First-principles data

At the r2SCAN+rVV10 level, PbInBr2Cl (Cmcm, no. 63) shows a density-of-states mass of conduction electrons of 0.85 m_0, an effective density of states at the conduction band edge at 300 K of 2e+19 per cm³, an energy separation between the two lowest conduction bands of 0.02 eV, a hole mass of 1.1 m_0, a density of states effective mass of holes of 1.8 m_0 and a hole effective density of states (Nv) at 300 K of 6.3e+19 per cm³.